Ti5WC6 (C2/m) was studied in r²SCAN, where its DOS at the Fermi level equals 0.28 per eV per atom.
monoclinic Rb4K2Fe2O5 (C2/m, #12) was studied in r2SCAN+U, where its elastic stiffness constant C11 equals 58.9 GPa, its elastic stiffness constant C12 equals 25.9 GPa, its elastic stiffness constant C13 equals 29.5 GPa, its elastic stiffness constant C22 equals 58.5 GPa, its elastic stiffness constant C23 equals 25.9 GPa and its elastic stiffness constant C33 equals 53.7 GPa.
La2Fe2Ga (Immm) was studied in r²SCAN, where its average volume per atom equals 22.3 Å³ per atom.
Within GGA-PBEsol, LiRh2Ga (Fm-3m) (on the lattice of LiRh2Al) is found to have a density of electronic states g(E) within roughly 0.2 eV on either side of the Fermi level of 0.750 states/eV per atom and an average Fermi velocity of 5.101 10⁵ m/s.
Within a model fitted to full electron-phonon transport (PBEsol, on bands fitted to HSE06's), MgS (F-43m) is found to have a maximum n-type power factor (direction-averaged, from a model fitted to full matrix elements) of 4.4 μW/(cm K²).
Within r²SCAN, hexagonal Pu2H3Se (P63/mmc, #194) is found to have a μ_0M_s of 1.42 T and a spin polarization ratio at the Fermi level of 100 %.
Within r2SCAN+SOC, W3VSi2C6 (P3m1) (at 5 GPa) is found to have a calculated bandgap energy of 0.00 eV.
rhombohedral SbAs3 (R-3m, #166) was studied in r2SCAN+rVV10, where its elastic stiffness constant C11 equals 100 GPa, its elastic stiffness constant C12 equals 25.5 GPa, its elastic stiffness constant C13 equals 33.7 GPa, its elastic stiffness constant C33 equals 31.9 GPa, its elastic stiffness constant C44 equals 33.5 GPa and its elastic stiffness constant C14 equals 21.7 GPa.
Within r2SCAN+rVV10, an isolated sheet of monoclinic ZrWMoS6 (Cm, #8) (2-layer) is found to have a surface electron affinity (EA) of 5.97 eV.
Within r²SCAN, tetragonal Ti2Ir2In (P4/mbm, #127) is found to have an interband ε2 at 0.5 eV of 49, an interband ε2 at 0.75 eV of 41, an interband ε2 at 1 eV of 32, an interband ε2 at 1.25 eV of 25, an interband ε2 at 1.5 eV of 23 and an interband ε2 at 2 eV of 31.
orthorhombic ZnCrTiS4 (Imma, #74) (600 K) was studied in r²SCAN, where its lattice thermal conductivity (kL) equals 5.3 W m-1 K-1, its lattice thermal conductivity κ_pure of isotopically pure material equals 5.3 W m-1 K-1, its polycrystalline lattice thermal conductivity (100 nm grain size) equals 3.1 W m-1 K-1, its lattice component of thermal diffusivity equals 2.4 mm²/s, its volumetric heat capacity at constant volume equals 2.19 MJ/(m³ K) and its Cv-weighted anharmonic phonon linewidth as % of frequency equals 2.7.
Within r2SCAN+U, σ-nickel pyrophosphate is found to have an energy above the convex hull of 0.0 meV per atom and a density ρ of 4.23 g/cc. When Ni2P2O7 (β, C2/m) is measured, the density is 4.1698 g/cm³ (single crystal, 853 K, X-ray density, high-temperature Weissenberg X-ray).